First-principles data

When Ga₁₆Al₁₆As₃₁N (Fmm2) is calculated with r2SCANh, the volume of the unit cell (Z = 4) is 5686 Å³.
When kotulskite (PdTe) is calculated with PBE, the volume of the unit cell is 87.94 Å³ and the number of formula units Z is 2.
When YAg2Ga2 (I4/mmm) is calculated with PBEsol, the volume of the unit cell is 190.2 Å³ and the number of atoms in the cell is 10.
When In₃GaSe₄ (R3m) is calculated with HSE06+D3(BJ), the volume of the unit cell (hexagonal axes, 24 atoms) is 646.7 Å³.